Calculated properties

At the r²SCAN+rVV10 level, rhombohedral RbNdSe<sub>2</sub> (0001) covered by cubic VN (100) (remark: this method failed a lab check: work of separation) shows a work of separation of 0.26 J/m^2.

According to r²SCAN+rVV10, I-42d CuAlSe2(110) on Fm-3m PbSe(110) has a work of separation of 0.55 J/m^2, a shortest film–substrate distance of 2.43 Å and a potential step due to the interface dipole of 1.10 eV.

At the r²SCAN+rVV10 level, antifluorite Na<sub>2</sub>O (110) covered by hexagonal TaB<sub>2</sub> (10-11) (remark: this method failed a lab check: work of separation) shows a work of separation of 1.24 J/m^2.

According to r²SCAN+rVV10, CsCl-type TiTc (111) covered by trigonal Co<sub>2</sub>AlSi<sub>2</sub> (0001) has a work of separation of 4.54 J/m^2, a shortest film–substrate distance of 2.40 Å and an interfacial contact potential of 0.73 eV.

According to r²SCAN+rVV10, Im-3m W(110) on P63mc AlN(11-20) (remark: this method failed a lab check: work of separation) has a work of separation of 2.53 J/m^2.

At the r²SCAN+rVV10 level, tetragonal ZnP<sub>2</sub> (001) covered by orthorhombic BiVO<sub>4</sub> (010) shows a work of separation of 0.84 J/m^2, a shortest film–substrate distance of 2.03 Å and a potential step due to the interface dipole of 0.56 eV.

According to r²SCAN+rVV10, Os (0001) bonded to Ni<sub>2</sub>Si (210) has a work of separation of 4.67 J/m^2, an interfacial work of adhesion (bounded above by 2γ of the metal) of 4.67 J/m^2, an equilibrium wetting angle θ<sub>eq</sub> of 74 ° and an equilibrium interface separation d<sub>eq</sub> of 1.91 Å.

According to r²SCAN+rVV10, P42/mnm V8N(100) on Fd-3m Ge(100) (remark: this method failed a lab check: work of separation) has a work of separation of 3.46 J/m^2.

According to r²SCAN+rVV10, hexagonal CdSe (10-10) covered by B1 MgO (100) has a work of separation of 0.353 J/m^2, a shortest film–substrate distance of 2.33 Å and a potential step due to the interface dipole of -1.14 eV.

According to r²SCAN+rVV10, cubic VN (100) covered by hexagonal La (0001) has a work of separation of 2.23 J/m^2, a shortest film–substrate distance of 2.43 Å and an interfacial contact potential of -0.39 eV.

At the r²SCAN+rVV10 level, cubic ScAuSn (110) covered by cubic ScPtSb (110) shows a work of separation of 3.17 J/m^2, a shortest film–substrate distance of 2.72 Å and a potential step due to the interface dipole of -0.230 eV.

According to r²SCAN+rVV10, Pna21 ZnSiN2(010) on P63mc AlN(11-20), fit 2 has a work of separation of 4.96 J/m^2, a shortest film–substrate distance of 1.78 Å and a potential step due to the interface dipole of 0.842 eV.